First-principles data

PbMgBa (space group P4/nmm, tetragonal) by r2SCAN+rVV10 → unit-cell volume 201.2 Å³, number of atoms in the cell 6
BaPd2P2 (space group I4/mmm) by r2SCAN+rVV10 → unit-cell volume 187.3 Å³, number of atoms in the cell 10, volume per atom 18.73 Å³
RuZrI6 (space group P31m, trigonal) by LDA → volume of the unit cell 265.0 Å³, number of formula units Z 1, volume per atom 33.12 Å³
Fe2Mn2Ho2Si2CN (space group C2/m, monoclinic) by r2SCAN → cell volume (20 atoms) 272.0 Å³
GaCuBr4 (space group C2, monoclinic) by LDA → unit cell volume 314.2 Å³, number of atoms in the cell 12
SnCa3Se4 (space group P4/mmm, tetragonal) by r2SCAN+rVV10 → unit cell volume 209.4 Å³, number of formula units Z 1
GdO (space group R3m) by MACE-MPA-0 (machine-learned potential) → unit-cell volume (hexagonal axes, Z = 3) 115.9 Å³, volume per atom 19.32 Å³
Pd3La3SbP2 (space group Cmcm, orthorhombic) by r2SCAN → volume of the conventional unit cell (Z = 4) 816.1 Å³, volume per atom 22.67 Å³
TaLi3O4 (space group I-43m, cubic) by r2SCAN+SOC → cell volume V 593.4 Å³, number of formula units Z 8
Mo5Sc (space group Cmmm, orthorhombic) by vdW-DF → volume of the conventional unit cell (12 atoms) 202.7 Å³, volume per atom 16.89 Å³
Ga2Pt2ScIn (space group P-3m1, trigonal) by r2SCAN → conventional cell volume (6 atoms) 104.3 Å³
In9Fe4Sm11 (space group Cmmm, orthorhombic) by PBE → unit-cell volume (Z = 2) 1217 Å³
GaNaK2P2 (space group Ibam, orthorhombic) by r2SCAN+rVV10 → unit cell volume (Z = 4) 597.6 Å³
Ti2Ru2CoCuAl2 (space group I-4) by r2SCAN+rVV10 → unit cell volume (Z = 4) 423.6 Å³
KBC (space group P63/mmc, hexagonal) by SevenNet-0 (machine-learned potential) (remark: doubtful: it relaxed to a cell whose proportions differ from the given one's by over 8%) → conventional cell volume 77.29 Å³, number of atoms in the cell 6, volume per atom 12.88 Å³
Ta2O5 (space group Pbam) by r2SCAN → volume of the conventional unit cell (Z = 2) 242.1 Å³
SnAgCa3 (space group Cmcm, orthorhombic) by r2SCAN → cell volume (Z = 4) 599.2 Å³, volume per atom 29.96 Å³
MgPd4In2Si (space group P4/mmm) by r2SCAN → unit cell volume 127.2 Å³, number of atoms in the cell 8
W5BP3 (space group P63/mcm, hexagonal) by PBE → cell volume 244.6 Å³, number of formula units Z 2
MgPdTe (space group Pnma) by r2SCAN → unit-cell volume (12 atoms) 256.3 Å³
Ti2GeC MAX phase (space group P63/mmc) by r2SCAN → volume of the unit cell 106.4 Å³, number of formula units Z 2
WLa2N3 (space group Immm, orthorhombic) by r2SCAN → unit cell volume (12 atoms) 192.0 Å³
Ni6CoPt (space group P4/mmm, tetragonal) by SevenNet-l3i5 (machine-learned potential) → unit cell volume 91.98 Å³, number of formula units Z 1
willemite-II Si3N4 (space group I-43d) by vdW-DF-C09 → unit cell volume 273.4 Å³, number of formula units Z 4
SnSiC2 (space group P-4m2, tetragonal) by PBE → unit cell volume 53.15 Å³, number of formula units Z 1, volume per atom 13.29 Å³
NbTa2Ge6 (space group C222, orthorhombic) by SevenNet-l3i5 (machine-learned potential) → volume of the unit cell 296.4 Å³, number of atoms in the cell 18, volume per atom 16.46 Å³
Mn4Hg2Se5Te (space group P3m1, trigonal) by PBEsol → unit cell volume 321.5 Å³, number of formula units Z 1
AgV7 (space group I4/mmm, tetragonal) by OFR2 → unit cell volume (Z = 2) 216.2 Å³, volume per atom 13.51 Å³
c-Zr3N4 by r2SCAN+rVV10 → cell volume V (28 atoms) 308.3 Å³, volume per atom 11.01 Å³
SnCo4Sc8Sb3 (space group Cm, monoclinic) by PBEsol → unit-cell volume (Z = 2) 592.3 Å³
Cu2SiO5 (space group P-1, triclinic) by r2SCAN → unit cell volume (64 atoms) 837.1 Å³, volume per atom 13.08 Å³
AlBNSb (space group P-6m2, hexagonal) by PBE+D3(BJ) → unit cell volume 70.67 Å³, number of formula units Z 1